ScBa2N4 [I4/mmm, #139] by SevenNet-l3i5 (machine-learned potential) → unit cell volume (14 atoms) 269.1 Å³
GaIn5P3As3 [P31m, #157] by DFT-PBE → cell volume 323.4 Å³, number of atoms in the cell 12
IrMgO4 [P2/c, #13] by DFT-r2SCAN → unit cell volume (Z = 2) 129.7 Å³, volume per atom 10.81 Å³
SnPbCu2Se5 [P3m1, #156] by rev-vdW-DF2 → unit-cell volume 201.2 Å³, number of atoms in the cell 9
Ir2W [Immm, #71] by DFT-r2SCAN → unit cell volume (6 atoms) 87.96 Å³
SnGeSi2O8 [Pmmm, #47] by PBE+D3 → volume of the conventional unit cell 114.3 Å³, number of formula units Z 1
PaDyO4 [R-3m, #166] by DFT-r2SCAN → unit cell volume (hexagonal axes) 233.5 Å³, number of formula units Z 3
TlCuMnTe2 [Cc] by DFT-r2SCAN → volume of the conventional unit cell 560.4 Å³, number of atoms in the cell 20
Rh5NiFe2 [I4/mmm, #139] by DFT-r2SCAN → unit-cell volume (Z = 2) 210.9 Å³
HfZr2Pd4Ge2Si2 [Immm] by DFT-HSE06 → unit cell volume (22 atoms) 360.0 Å³
Sr5Si3H [I4/mcm, #140] by DFT-r2SCAN → conventional cell volume (Z = 4) 1024 Å³
SnSb2Se2Te2 [R3m] by r2SCAN+rVV10 → cell volume (hexagonal axes, 21 atoms) 627.4 Å³
Al2SrGe2 [P-3m1, #164] by DFT-r2SCAN → volume of the conventional unit cell (Z = 1) 115.5 Å³
AgIrBa2N [P4/mmm, #123] by DFT-PBEsol → conventional cell volume 122.1 Å³, number of atoms in the cell 5, volume per atom 24.41 Å³
TiGeO4 [P-42_1m, #113] by PET-OMAD-S (machine-learned potential) → unit-cell volume 118.6 Å³, number of formula units Z 2, volume per atom 9.880 Å³
Al2InZr [I-4m2, #119] by DFT-PBEsol → cell volume V (Z = 2) 149.2 Å³, volume per atom 18.66 Å³